DFT results

In$_5$GaBr$_6$ (space group C2/m, no. 12) by r2SCAN+rVV10 → Bader partial charge averaged over In sites 0.70 e, Bader partial charge averaged over Ga sites 0.65 e, Bader partial charge averaged over Br sites -0.69 e
CdP6N12H4 (space group Cmce) by r²SCAN → Bader partial charge averaged over Cd sites 1.34 e, Bader partial charge averaged over P sites 3.66 e, Bader partial charge averaged over N sites -2.10 e, Bader partial charge averaged over H sites 0.46 e
Cs$_3$GeS$_3$ (space group C2/m, no. 12) by r2SCAN+rVV10 → Bader partial charge averaged over Cs sites 0.80 e, Bader partial charge averaged over Ge sites 1.05 e, Bader partial charge averaged over S sites -1.14 e
BaCaSi$_2$ (space group Amm2, no. 38) by r²SCAN → Bader partial charge averaged over Ba sites 1.09 e, Bader partial charge averaged over Ca sites 1.34 e, Bader partial charge averaged over Si sites -1.22 e
MgGa4Al4 (space group I4/mmm) by r²SCAN → Bader partial charge averaged over Mg sites 1.56 e, Bader partial charge averaged over Ga sites -0.59 e, Bader partial charge averaged over Al sites 0.20 e
MgWRu2 (space group Fm-3m) by r²SCAN → Bader partial charge averaged over Mg sites 1.60 e, Bader partial charge averaged over W sites 0.61 e, Bader partial charge averaged over Ru sites -1.11 e
Ba$_4$Pd$_4$Si$_3$ (space group C2/c, no. 15) by r²SCAN → Bader partial charge averaged over Ba sites 1.21 e, Bader partial charge averaged over Pd sites -1.07 e, Bader partial charge averaged over Si sites -0.19 e
Cs$_3$YAc$_2$S$_6$ (space group C2/m, no. 12) by r2SCAN+rVV10 → Bader partial charge averaged over Cs sites 0.79 e, Bader partial charge averaged over Y sites 2.05 e, Bader partial charge averaged over Ac sites 2.06 e, Bader partial charge averaged over S sites -1.42 e
Pd$_5$Ge (space group C2/m, no. 12) by r²SCAN → Bader partial charge averaged over Pd sites -0.12 e, Bader partial charge averaged over Ge sites 0.58 e
ScHfAl (space group I4mm, no. 107) by r²SCAN → Bader partial charge averaged over Sc sites 1.23 e, Bader partial charge averaged over Hf sites -0.13 e, Bader partial charge averaged over Al sites -1.10 e
MgS (magnesium sulphide) (space group P4$_2$/mnm, no. 136) by r²SCAN → Bader partial charge averaged over Mg sites 1.68 e, Bader partial charge averaged over S sites -1.68 e
LaAg$_3$In$_2$ (space group C2/m, no. 12) by r²SCAN → Bader partial charge averaged over La sites 1.48 e, Bader partial charge averaged over Ag sites -0.47 e, Bader partial charge averaged over In sites -0.04 e
Am$_2$O$_2$Cl (space group P$\bar{3}$m1, no. 164) by r²SCAN → Bader partial charge averaged over Am sites 1.77 e, Bader partial charge averaged over O sites -1.36 e, Bader partial charge averaged over Cl sites -0.83 e
SrPtPoO$_6$ (space group P312, no. 149) by r²SCAN → Bader partial charge averaged over Sr sites 1.71 e, Bader partial charge averaged over Pt sites 1.72 e, Bader partial charge averaged over Po sites 2.84 e, Bader partial charge averaged over O sites -1.05 e
Mg$_5$Pt$_6$Sb (space group Immm, no. 71) by r²SCAN → Bader partial charge averaged over Mg sites 1.63 e, Bader partial charge averaged over Pt sites -1.44 e, Bader partial charge averaged over Sb sites 0.48 e
Ac$_2$MnSnS$_6$ (space group P2$_1$/c, no. 14) by r²SCAN → Bader partial charge averaged over Mn sites 1.29 e, Bader partial charge averaged over Ac sites 2.13 e, Bader partial charge averaged over Sn sites 1.65 e, Bader partial charge averaged over S sites -1.20 e
C$_{12}$H$_{12}$ClN$_3$O$_5$ (space group P$\bar{1}$, no. 2) by r2SCAN+rVV10 → Bader partial charge averaged over C sites 0.37 e, Bader partial charge averaged over H sites 0.12 e, Bader partial charge averaged over O sites -0.91 e, Bader partial charge averaged over N sites -0.37 e, Bader partial charge averaged over Cl sites -0.29 e
Y4HfCo5 (space group P4/mmm) by r²SCAN → Bader partial charge averaged over Y sites 1.42 e, Bader partial charge averaged over Hf sites 1.30 e, Bader partial charge averaged over Co sites -1.40 e
ErPSe$_4$ (space group P$\bar{1}$, no. 2) by r2SCAN+rVV10 → Bader partial charge averaged over Er sites 1.90 e, Bader partial charge averaged over P sites 0.51 e, Bader partial charge averaged over Se sites -0.60 e
Ni$_2$PdSn (space group Fm$\bar{3}$m, no. 225) by r²SCAN → Bader partial charge averaged over Ni sites -0.06 e, Bader partial charge averaged over Pd sites -0.42 e, Bader partial charge averaged over Sn sites 0.55 e
Cs$_2$KMnF$_6$ (space group I4/mmm, no. 139) by r2SCAN+U → Bader partial charge averaged over Cs sites 0.92 e, Bader partial charge averaged over K sites 0.89 e, Bader partial charge averaged over Mn sites 2.04 e, Bader partial charge averaged over F sites -0.79 e
NiRu$_3$As$_8$ (space group P2/m, no. 10) by r²SCAN → Bader partial charge averaged over Ni sites 0.15 e, Bader partial charge averaged over Ru sites 0.03 e, Bader partial charge averaged over As sites -0.03 e
Ti4Pt5Al (space group P4/mmm) by r²SCAN → Bader partial charge averaged over Ti sites 1.47 e, Bader partial charge averaged over Pt sites -1.53 e, Bader partial charge averaged over Al sites 1.76 e
BaCo(PO4)2 (space group C2/m) by r2SCAN+U → Bader partial charge averaged over Ba sites 1.71 e, Bader partial charge averaged over Co sites 1.81 e, Bader partial charge averaged over P sites 3.87 e, Bader partial charge averaged over O sites -1.41 e